At the r²SCAN+U level, AgTi(SO<sub>4</sub>)<sub>2</sub> (C2/m, no. 12) shows an incompressibility of 44 GPa. According to r2SCAN meta-GGA, FeRh<sub>5</sub>Pd<sub>2</sub> (I4/mmm, no. 139) has an incompressibility of 233 GPa. According to r2SCAN meta-GGA, YCrOTe<sub>2</sub> (C2/m, no. 12) has an incompressibility of 66 GPa. According to r2SCAN meta-GGA, La<sub>2</sub>Au<sub>3</sub>Al<sub>4</sub>Sn (P-4m2, no. 115) has an incompressibility of 96 GPa. According to r2SCAN meta-GGA, Sc<sub>2</sub>RuPt (P4/mmm, no. 123) has an incompressibility of 157 GPa. At the r2SCAN meta-GGA level, TaCo<sub>3</sub>Ga<sub>2</sub> (P-3m1, no. 164) shows an incompressibility of 204 GPa. According to r2SCAN meta-GGA, Sc<sub>6</sub>Ge<sub>2</sub>PSe<sub>3</sub> (C2/m, no. 12) has an incompressibility of 85 GPa. According to r2SCAN meta-GGA, BaCaRu<sub>2</sub>Si<sub>2</sub> (P4mm, no. 99) has an incompressibility of 37 GPa. According to r²SCAN+rVV10, L12 ScIn<sub>3</sub> has an incompressibility of 68 GPa. At the PET-MAD-S 1.6 (machine-learned potential) level, LaAl<sub>3</sub>C<sub>3</sub> (P6<sub>3</sub>/mmc, no. 194) shows an incompressibility of 139 GPa. At the r2SCAN meta-GGA level, YCo<sub>3</sub>Ga<sub>2</sub> (Cmmm, no. 65) shows an incompressibility of 117 GPa. According to r2SCAN meta-GGA, Ti<sub>2</sub>CO (P4/mmm, no. 123) has an incompressibility of 258 GPa. At the r²SCAN+U level, AgMo<sub>3</sub>O<sub>4</sub>(PO<sub>4</sub>)<sub>3</sub> (P-1, no. 2) shows an incompressibility of 58 GPa. At the r2SCAN meta-GGA level, HfZr2N4 (Pnma) shows an incompressibility of 186 GPa. According to SevenNet-l3i5 (machine-learned potential), Zn<sub>2</sub>SnGeAs<sub>4</sub> (I-4, no. 82) has an incompressibility of 55 GPa. At the GGA-PBEsol level, Pd3Te4 (Fd-3m) shows an incompressibility of 87 GPa. At the r2SCAN meta-GGA level, CaIrF<sub>6</sub> (R-3, no. 148) shows an incompressibility of 15 GPa. According to PET-OMAD-S (machine-learned potential), LaIrGaN (P4/nmm, no. 129) has an incompressibility of 130 GPa. According to r2SCAN meta-GGA, Pd<sub>5</sub>TlP (P4/mmm, no. 123) has an incompressibility of 161 GPa. At the r2SCAN meta-GGA level, Y<sub>3</sub>Pd<sub>2</sub>Zn (P-3m1, no. 164) shows an incompressibility of 85 GPa. According to r²SCAN+U, Sr<sub>2</sub>Cr<sub>2</sub>F<sub>10</sub>·H<sub>2</sub>O (Cmce, no. 64) has an incompressibility of 71 GPa. According to r²SCAN+rVV10, SrSn<sub>3</sub>Se<sub>4</sub> (Pm-3m, no. 221) has an incompressibility of 53 GPa. According to r2SCAN meta-GGA, MnCuAl<sub>2</sub> (I4/mmm, no. 139) has an incompressibility of 109 GPa. According to r2SCAN meta-GGA, orthorhombic Ca<sub>3</sub>Mn<sub>2</sub>O<sub>7</sub> (Cmc2<sub>1</sub>, no. 36) has an incompressibility of 168 GPa. At the r2SCAN meta-GGA level, Al(TeO<sub>3</sub>)F (P2<sub>1</sub>/c, no. 14) shows an incompressibility of 90 GPa. According to r2SCAN meta-GGA, Sr<sub>4</sub>In<sub>2</sub>N (I4<sub>1</sub>/amd, no. 141) has an incompressibility of 37 GPa. At the r²SCAN+rVV10 level, qtz-C<sub>8</sub>H<sub>4</sub>F<sub>6</sub>N<sub>4</sub>Zn shows an incompressibility of 19 GPa. According to r2SCAN meta-GGA, YMg2Ru (Cmcm) has an incompressibility of 69 GPa. According to r2SCAN meta-GGA, LiTa<sub>6</sub>O<sub>15</sub> (Pmc2<sub>1</sub>, no. 26) has an incompressibility of 178 GPa. According to r2SCAN meta-GGA, V<sub>2</sub>CoRh<sub>3</sub> (Cmmm, no. 65) has an incompressibility of 224 GPa. According to r2SCAN meta-GGA, La<sub>4</sub>CoNi (P2<sub>1</sub>/m, no. 11) has an incompressibility of 40 GPa. According to GGA-PBEsol, TiPdB (P-3m1, no. 164) has an incompressibility of 192 GPa.